{"compound": "monoclinic CaMg4O5", "space_group": "C2/m", "method": "r2SCAN", "incompressibility [GPa]": 149}
{"compound": "trigonal AlB2N2P", "space_group": "P3m1", "method": "MACE-MPA-0 (machine-learned potential)", "incompressibility [GPa]": 207}
{"compound": "hcp Cd", "space_group": "P63/mmc", "system": "at 2 GPa", "experiment": "Cd (P63/mmc) at ambient pressure: bulk modulus 48 GPa (polycrystal)", "method": "PBEsol", "incompressibility [GPa]": 68}
{"compound": "trigonal Hf2TiC3", "space_group": "P-3m1", "method": "PBEsol", "incompressibility [GPa]": 251}
{"compound": "tetragonal MnNi4", "space_group": "I4/mmm", "method": "MEAM (force field)", "incompressibility [GPa]": 175}
{"compound": "AuAg2Sb", "space_group": "P-3m1", "method": "PET-MAD-S 1.6 (machine-learned potential)", "incompressibility [GPa]": 85}
{"compound": "cubic BeTe", "space_group": "F-43m", "experiment": "bulk modulus 66.8 GPa", "method": "PBEsol", "incompressibility [GPa]": 61}
{"compound": "Hg2IBr3", "space_group": "Pmc21", "method": "r2SCAN+rVV10", "incompressibility [GPa]": 11}
{"compound": "rhombohedral KLaTe2", "space_group": "R-3m", "method": "PBEsol", "incompressibility [GPa]": 27}
{"compound": "alpha2-Ti3Ga", "method": "PET-OMAD-S (machine-learned potential)", "incompressibility [GPa]": 129}
{"compound": "tetragonal Mo2RhPt", "space_group": "P4mm", "method": "r2SCAN", "incompressibility [GPa]": 272}
{"compound": "monoclinic Lu2MgSe4", "space_group": "C2/m", "method": "r2SCAN+rVV10", "incompressibility [GPa]": 54}